Computed values

r2SCAN run on TaW2C3 in P63/mmc finished: net moment = 0.00 μB/formula unit
r2SCAN run on ScUO4 in P4/mmm (remark: the magnetic order is undecided) finished: magnetic moment = 1.00 μB/formula unit
HISS run on VCu7 in Fm-3m (remark: another spin order may be lower) finished: net moment = 2.89 μB/formula unit
r2SCAN run on NaLiO in P4/nmm finished: magnetic moment per formula unit = 0.00 μB
r2SCAN run on CdCoOS in P4/nmm (remark: another spin order may be lower) finished: total magnetic moment per formula unit = 2.60 μB
PBEsol run on Pa4TiMo in P6/mmm finished: net moment m per formula unit = 0.00 μ_B
r2SCAN run on NdCoSi3 in I4mm (remark: other calculations of this phase find no net moment) finished: total spin moment = 3.33 μB per formula unit
r2SCAN run on HoNiGe in Pnma (remark: 4f moments left out) finished: net moment per formula unit = 0.00 μB